With DFT (r2SCAN), we obtain for orthorhombic PdCa (Cmcm, No. 63) a volume of the unit cell (Z = 4) of 185.5 Å³.
Calculations on rhombohedral dicalcium nitride (Ca2N) (R-3m, No. 166) with MS2 yield a volume of the unit cell (hexagonal axes, 9 atoms) of 214.7 Å³.
With SG4, we obtain for tetragonal Au4Sc (I4/m, No. 87) a volume of the unit cell of 171.8 Å³ and a number of formula units Z of 2.
With DFT-PBEsol, we obtain for tetragonal PtCoZr4 (I422, No. 97) a volume of the unit cell (12 atoms) of 224.4 Å³.
Calculations on tetragonal CdCuS2 (P-4m2, No. 115) with MACE-MPA-0 (machine-learned potential) yield a volume of the unit cell of 86.79 Å³ and a number of formula units Z of 1.
With hybrid DFT (HSE06), we obtain for monoclinic NiTa3W2 (Cm, No. 8) a volume of the unit cell of 194.7 Å³, a number of formula units Z of 2 and a volume per atom of 16.23 Å³.
Calculations on ScInAlN3 (P3m1) with AM05 yield a volume of the unit cell of 64.16 Å³, a number of atoms in the cell of 6 and a volume per atom of 10.69 Å³.
With DFT-PBE, we obtain for HfSn2O6 (P-3m1) a volume of the unit cell (Z = 1) of 100.7 Å³.
Calculations on tetragonal Sn4RuLi (I4/mcm, No. 140) with DFT-PBEsol yield a volume of the unit cell of 494.2 Å³ and a number of atoms in the cell of 24.
With DFT-PBE, we obtain for orthorhombic Ni7Pd2Fe2Mn (Pmm2, No. 25) a volume of the unit cell (12 atoms) of 144.7 Å³.
With r2SCAN+rVV10, we obtain for triclinic C18H4F4N4S4 (P-1, No. 2) a volume of the unit cell (34 atoms) of 401.1 Å³.
Calculations on orthorhombic SnNiHo (Pnma, No. 62) with DFT-PBE yield a volume of the unit cell of 241.9 Å³ and a number of atoms in the cell of 12.
With DFT (r2SCAN), we obtain for orthorhombic Ni2MgO3 (Immm, No. 71) (remark: not the ground state) a volume of the unit cell of 109.9 Å³ and a number of atoms in the cell of 12.
Calculations on trigonal Sn2SrBa3O6 (P-3m1, No. 164) with DFT (r2SCAN) yield a volume of the unit cell of 240.6 Å³, a number of formula units Z of 1 and a volume per atom of 20.05 Å³.
Calculations on tetragonal AlIn2P3 (I-4m2, No. 119) with PET-OMat-S (machine-learned potential) yield a volume of the unit cell of 292.5 Å³ and a number of formula units Z of 2.
Calculations on orthorhombic Ir2SrBa (Pmc21, No. 26) with DFT (r2SCAN) yield a volume of the unit cell of 234.8 Å³ and a number of atoms in the cell of 8.
Calculations on tetragonal Pt2PdMgB (P4/mmm, No. 123) with DFT (r2SCAN) yield a volume of the unit cell (5 atoms) of 72.70 Å³.
With r2SCAN+rVV10, we obtain for monoclinic tin arsenide (SnAs) (C2/m, No. 12) a volume of the unit cell (Z = 12) of 669.4 Å³.
With hybrid DFT (HSE06), we obtain for BiCuO2 (P21/m) a volume of the unit cell of 134.8 Å³ and a number of atoms in the cell of 8.
With DFT (r2SCAN), we obtain for monoclinic MoNbAgO6 (P21, No. 4) a volume of the unit cell of 230.2 Å³, a number of atoms in the cell of 18 and a volume per atom of 12.79 Å³.
With PBE0, we obtain for Yb2Ti2O7 (Fd-3m) a volume of the unit cell of 1001 Å³ and a number of formula units Z of 8.
Calculations on monoclinic Be2Si2SbAs3 (C2, No. 5) with PET-OMat-S (machine-learned potential) yield a volume of the unit cell of 331.3 Å³ and a number of formula units Z of 2.
With r2SCAN+rVV10, we obtain for triclinic RuTi2Pb27O33 (P1, No. 1) a volume of the unit cell of 1149 Å³ and a number of formula units Z of 1.
With PET-OMAD-S (machine-learned potential), we obtain for half-Heusler RhScTe a volume of the unit cell of 242.5 Å³ and a number of formula units Z of 4.
Calculations on monoclinic GaAlIn2Se4 (Cm, No. 8) with DFT (r2SCAN) yield a volume of the unit cell of 440.9 Å³ and a number of atoms in the cell of 16.
Calculations on trigonal titanium orthosilicate (TiSiO4) (P-3m1, No. 164) with DFT-PBE yield a volume of the unit cell of 246.9 Å³, a number of formula units Z of 2 and a volume per atom of 20.58 Å³.
Calculations on monoclinic K2GeTe3 (C2/m, No. 12) with DFT (r2SCAN) yield a volume of the unit cell (24 atoms) of 961.0 Å³.
With PBE+U, we obtain for orthorhombic V2Cd3O7 (Cmc21, No. 36) a volume of the unit cell (Z = 4) of 571.2 Å³.
Calculations on Zn2In3GaTe8 (C2) with PET-MAD-S 1.6 (machine-learned potential) yield a volume of the unit cell (28 atoms) of 929.7 Å³.
Calculations on orthorhombic CoFe (Amm2, No. 38) with DFT-PBEsol (remark: doubtful) yield a volume of the unit cell of 119.6 Å³ and a number of formula units Z of 6.
With r2SCAN+rVV10, we obtain for tetragonal RaTe3 (P-421m, No. 113) a volume of the unit cell of 294.7 Å³ and a number of atoms in the cell of 8.
Calculations on hexagonal AuSe2 (P63/mmc, No. 194) with SCAN+rVV10 yield a volume of the unit cell of 141.9 Å³, a number of atoms in the cell of 6 and a volume per atom of 23.65 Å³.